DFT results

compound  space group  functional  result
Sc4O  Cmce  DFT-PBEsol  cell volume V 373.2 Å³; number of atoms in the cell 20
CuAg5Zn2  Amm2  DFT (r2SCAN)  cell volume V 251.5 Å³; number of formula units Z 2
L21 Ni2ZnGe  -  rSCAN  cell volume V (16 atoms) 188.7 Å³
SnC2N4  Pn-3m  PET-MAD-S 1.6 (machine-learned potential)  cell volume V 388.7 Å³; number of atoms in the cell 14
Ca6W2N6O  R-3  DFT-PBEsol  cell volume V (hexagonal axes, Z = 3) 718.8 Å³
BiSbTe2S  P2/m  rVV10  cell volume V 319.6 Å³; number of formula units Z 2; volume per atom 31.96 Å³
Li2CaCdSb2  Pmc21  DFT (r2SCAN)  cell volume V 296.3 Å³; number of formula units Z 2
ZnPbHg2SeTe3  Pmm2  MACE-MPA-0 (machine-learned potential)  cell volume V 286.0 Å³; number of formula units Z 1
Hg2SnGeAs3P  P1  DFT (r2SCAN)  cell volume V 209.3 Å³; number of formula units Z 1
Pt  Fm-3m  vdW-DF2  cell volume V 70.03 Å³; number of atoms in the cell 4
BaLa2In2S7  Pbam  r2SCAN+D4  cell volume V (24 atoms) 589.7 Å³
Cu7Te6  P-3m1  r2SCAN+rVV10  cell volume V 286.0 Å³; number of atoms in the cell 13
ZrNbN2  P4/mmm  hybrid DFT (HSE06)  cell volume V 44.67 Å³; number of formula units Z 1
CaFeOTe  P21/m  PET-OMat-S+D3(BJ) (machine-learned potential)  cell volume V 163.3 Å³; number of formula units Z 2
BaTiS3  P4mm  r2SCAN+D3(BJ)  cell volume V 111.1 Å³; number of atoms in the cell 5
Hf3Ni4  I4/mmm  DFT-PBEsol  cell volume V 206.9 Å³; number of formula units Z 2